First-principles data

According to r2SCAN+rVV10, Cs3RbI4 (Pm-3m) has a total magnetic moment of 0.00 μB/formula unit. At the r2SCAN level, ScPdSn (P-62m) shows a magnetic moment of 0.00 μB per formula unit. According to r2SCAN, Nb2PdBe3 (P63/mmc) (remark: the magnetic order is undecided) has a net magnetic moment of 0.00 μB per formula unit. According to r2SCAN, Sr3MgNb2O9 (P-3c1) has a total spin moment per formula unit of 0.00 μB. According to PBE, Ta3W4Al (Imm2) has a magnetic moment per formula unit of 0.00 μB. According to HSEsol, Sn2FeTe2F2 (P-4m2) has a total spin moment per formula unit of 0.00 μB. At the r2SCAN+D3 level, Ta2Te3 (C2/m) shows a net magnetic moment of 0.00 μB/formula unit. According to r2SCAN, Sc4H7 (P-43m) has a total spin moment of 0.00 μB/formula unit. According to r2SCAN+U, VSbO4 (I41md) has a total spin moment per formula unit of 2.00 μB. According to r2SCAN, Zn3H2Cl4 (Fdd2) has a total spin moment of 0.00 μB/formula unit. According to r2SCAN+rVV10, Rb4Ce3YS8 (R-3m) has a magnetic moment of 1.00 μB per formula unit. According to r2SCAN+rVV10, Ni2TiSn (Fm-3m) has a magnetic moment of 0.00 μB per formula unit. According to r2SCAN+rVV10, Zn3BeS4 (R3m) has a total spin moment per formula unit of 0.00 μB. According to r2SCAN+rVV10, Ba2LuBiO6 (Fm-3m) has a net moment of 0.00 μB/formula unit. According to r2SCAN+U, ZnMnFe4O8 (F-43m) has a net moment per formula unit of 15.00 μB. At the r2SCAN level, Ni2AlZr2N5 (Amm2) (remark: the magnetic order is undecided) shows a magnetic moment of 0.32 μB per formula unit. At the r2SCAN level, Zn3CoN (P4/mmm) (remark: another spin order may be lower) shows a net magnetic moment of 0.91 μB per formula unit. At the r2SCAN level, Y4Ga2S (C2/m) shows a net magnetic moment of 0.00 μB per formula unit. At the r2SCAN level, Fe2MnAs2O10 (Fddd) (remark: another spin order may be lower) shows a total magnetic moment of 13.00 μB per formula unit. At the PBEsol level, UAgSn (P63/mmc) (remark: another spin order may be lower) shows a net magnetic moment of 2.75 μB per formula unit. At the r2SCAN+rVV10 level, Y5SiTe4 (C2/m) shows a net magnetic moment of 0.00 μB per formula unit. According to r2SCAN, Li3GeS2 (P2/m) has a magnetic moment of 0.00 μB/formula unit. At the r2SCAN+D3 level, tongbaite (Cr3C2) (remark: in its own antiferromagnetic order) shows a magnetic moment of 0.00 μB per formula unit. According to r2SCAN, SrSb3 (C2/m) has a magnetic moment per formula unit of 0.00 μB. At the PBEsol level, ErPdSb (F-43m) (remark: other calculations of this phase find no net moment) shows a total magnetic moment per formula unit of 2.72 μB. According to r2SCAN, WCrSi4C6 (P3m1) (remark: another spin order may be lower) has a magnetic moment of 2.04 μB per formula unit. At the r2SCAN level, Ca5PdO6 (C2/m) shows a total magnetic moment of 0.00 μB per formula unit. According to r2SCAN, PdTe2 (R-3m) has a magnetic moment of 0.00 μB per formula unit. According to r2SCAN, Rb2Os2O9 (R-3m) has a net moment m per formula unit of 0.00 μB. At the WC level, ZrVN2 (P-3m1) (remark: another spin order may be lower) shows a net magnetic moment of 1.01 μB/formula unit. According to LDA, VPd6In (P4/mmm) has a magnetic moment per formula unit of 0.28 μB. According to r2SCAN+rVV10, Sr3As2O (P4/mbm) has a total spin moment of 0.00 μB per formula unit.